O7 Rb2 Ru2 Sr1 [I4/mmm, tetragonal] | r2SCAN | valence-band hole effective mass within the ab plane 2.2 m_e
Ba2HgO3 [R-3m] | r2SCAN | valence-band hole effective mass within the ab plane 3.4 m_e | hole effective mass along c 3.5 m_e
Br3 Hg1 Tl1 [P2₁/m, monoclinic] | r²SCAN+rVV10 | m_h* at 12° from [101] 0.86 m_e | hole effective mass along the b axis 0.94 m_e | m_h* at 13° from [101̄] 1.2 m_e
C₇H₈N₄S [P2₁, monoclinic] | r²SCAN+rVV10 | hole effective mass along the b axis 2.7 m_e | effective hole mass parallel to a 2.9 m_e
indium antimonate [P2₁/c, monoclinic] | r2SCAN | hole mass 10° off the ab-plane normal 1.4 m_e | hole effective mass along the b axis 1.5 m_e | hole effective mass m_h* at 10° from [100] 3.5 m_e
Ag1 Br1 Cl6 Ru1 [P1, triclinic] | r²SCAN+rVV10 | m_h* at 16° from [111̄] 3.1 m_e | m_h* at 5° from [11̄0] 11 m_e | m_h* at 11° from [111] 14 m_e
bismuth scandate [C2/m, monoclinic] | r2SCAN | m_h at 3° to [001] 1.5 m_e | hole effective mass along the b axis 1.8 m_e | hole effective mass at 3° from the normal to the bc plane 11 m_e
C₁₆H₁₄N₂O₂S [P1̄, triclinic] | r²SCAN+rVV10 | hole effective mass m_h* at 9° from [100] 7.4 m_e | hole effective mass m_h* at 20° from the b* axis 13 m_e
Ba1 Nb2 O7 Rb2 [C2/m, monoclinic] | r2SCAN | effective hole mass parallel to a 2.6 m_e | hole effective mass along the b axis 2.6 m_e
C₁₂H₁₁CdN₉O₃ [C2, monoclinic] | r²SCAN+rVV10 | hole effective mass along c 13 m_e | hole effective mass along the b axis 22 m_e
MgZnTe2 [Pmn21] | r²SCAN+rVV10 | effective hole mass parallel to a 0.42 m_e | hole effective mass along c 0.73 m_e | hole effective mass along the b axis 1.5 m_e
FrVOCl4 [C2] | r²SCAN+U+rVV10 | m_h at 4° to [001] 1.6 m_e | hole effective mass at 4° from the normal to the bc plane 5.3 m_e | hole effective mass along the b axis 22 m_e
copper(II) sulfate [P1̄, triclinic] | r2SCAN | m_h* at 11° from [101] 1.8 m_e | m_h* at 20° from [11̄0] 3.2 m_e | m_h* at 13° from [111̄] 4.3 m_e
Co3 F8 Rb2 [C2/m, monoclinic] | r²SCAN+U | m_h at 3° to [001] 8.8 m_e | hole effective mass along the b axis 11 m_e | hole effective mass at 3° from the normal to the bc plane 48 m_e
WOBr4 [I4] | r²SCAN+rVV10 | valence-band hole effective mass within the ab plane 2.2 m_e | hole effective mass along c 10 m_e
As1 Bi1 Cs2 Li4 [Pmm2, orthorhombic] | r²SCAN+rVV10 | effective hole mass parallel to a 0.17 m_e | hole effective mass along the b axis 0.87 m_e | hole effective mass along c 14 m_e
Cu3 Ho2 Rb1 S5 [Cmcm, orthorhombic] | r2SCAN | effective hole mass parallel to a 0.84 m_e | hole effective mass along c 1.4 m_e | hole effective mass along the b axis 2.9 m_e
Ca1 Cl2 H1 Na1 [P4/nmm, tetragonal] | r2SCAN | valence-band hole effective mass within the ab plane 4.3 m_e
MnGe3Cl8 [P1] | r²SCAN+U+rVV10 | effective hole mass parallel to a 0.45 m_e | m_h at 8° to [001] 5.8 m_e | hole effective mass m_h* at 4° from the b* axis 28 m_e
C₄H₇N₃O [P2₁/c, monoclinic] | r²SCAN+rVV10 | hole effective mass along [101] 4.5 m_e | hole effective mass along the b axis 11 m_e | m_h* at 13° from [101̄] 23 m_e
Zr11VO24 [Pmm2] | r²SCAN+U | effective hole mass parallel to a 12 m_e
Ba1 N1 O11 P3 [P2₁/c, monoclinic] | r2SCAN | hole effective mass m_h* at 3° from [100] 34 m_e | hole effective mass along the b axis 47 m_e
C₁₀H₅FO₃ [P1̄, triclinic] | r²SCAN+rVV10 | hole effective mass m_h* at 18° from the b* axis 6.4 m_e | m_h* at 29° from [101̄] 12 m_e | m_h* at 8° from [101] 24 m_e
Ni1 O6 Ti1 Y2 [P2₁/c, monoclinic] | r²SCAN+U | hole effective mass at 25° from the normal to the bc plane 6.5 m_e | hole effective mass along the b axis 12 m_e | m_h* at 5° from [101̄] 34 m_e
C₃₀H₃₀Er₂N₂O₁₆ [P1̄, triclinic] | r²SCAN+rVV10 | m_h* at 3° from [011̄] 5.8 m_e | m_h* at 4° from [011] 46 m_e
marcasite sodium superoxide | r2SCAN | effective hole mass parallel to a 9.4 m_e | hole effective mass along the b axis 12 m_e | hole effective mass along c 28 m_e
Mo3 Ni2 O8 [P6₃mc, hexagonal] | r²SCAN+U | valence-band hole effective mass within the ab plane 4.4 m_e | hole effective mass along c 2.7 m_e
sodium chromium pyrophosphate [P2₁/c, monoclinic] | r²SCAN+U | hole effective mass along [101] 3.7 m_e | m_h* at 16° from [101̄] 46 m_e
Ba2 Fe1 O5 Sc1 [Cmc2₁, orthorhombic] | r²SCAN+U | effective hole mass parallel to a 8.3 m_e | hole effective mass along the b axis 46 m_e
Bi1 O3 Rb1 Zn1 [P2₁/m, monoclinic] | r2SCAN | hole effective mass along the b axis 3.2 m_e | hole effective mass at 19° from the normal to the bc plane 9.7 m_e | m_h at 19° to [001] 36 m_e
Al1 Ir2 Sb1 Ta2 [I4̄2d, tetragonal] | r2SCAN | valence-band hole effective mass within the ab plane 0.52 m_e | hole effective mass along c 1.6 m_e
Li2 Mn1 S4 Zr1 [P2/m, monoclinic] | r2SCAN | hole effective mass along the b axis 0.64 m_e | hole effective mass along [101] 0.82 m_e | hole effective mass along [101̄] 6.3 m_e